We ran r2SCAN+rVV10 on CdSnBr4 (space group C2/m) and found that its single-layer ionisation potential is 6.41 eV, its single-layer electron affinity is 3.54 eV, its monolayer thickness excluding van der Waals radii is 3.31 Å, its interlayer spacing in the crystal is 6.29 Å and its shortest interlayer contact is 3.79 Å.